With DFT (r2SCAN), we obtain for CuLaP₂ in I4/mmm a net spin moment of 0.00 Bohr magnetons per atom.

Experiment gives BaF2 (Fm-3m) a shear modulus of 25.2 GPa, a Young's modulus of 65.8 GPa, a C11 of 92 GPa (single crystal, 298 K), a C12 of 41.57 GPa (single crystal, 298 K) and a C44 of 25.7 GPa (single crystal, 298 K). Calculations on cubic BaF2 in Fm-3m with PET-OMAD-S (machine-learned potential) yield an isotropic shear modulus μ (Hill approximation) of 22.17 GPa, a VRH Young's modulus of 59.57 GPa, an elastic modulus C11 of 91.61 GPa, an elastic modulus C12 of 49.42 GPa, an elastic modulus C44 of 22.91 GPa and a largest normal-mode wavenumber at the simulation cell's Brillouin-zone center of 307.2 cm^-1.

With PET-MAD-S 1.6 (machine-learned potential), we obtain for Al₂AsGaN₂ in I4̄m2 a formation energy of -0.68 eV per atom.

With r2SCAN+rVV10, we obtain for Bi₃GdO₆ in P2₁/m a ρ of 8.86 g/cc and a cohesive energy Ec of 4.81 eV per atom.

With DFT (PBE), we obtain for silicon in Pm a formation energy of 0.09 eV per atom.

With SevenNet-l3i5 (machine-learned potential), we obtain for Mg₂O₃Zn in P3̄m1 a formation energy of -2.24 eV per atom.

With SevenNet-0 (machine-learned potential), we obtain for CaO₃Zn₂ in I4/mmm a K0 of 134 GPa.

Calculations on C₂GeSi in P4̄m2 (uniaxial [001] strain of +1%) with DFT (PBEsol) yield a K0 of 200 GPa.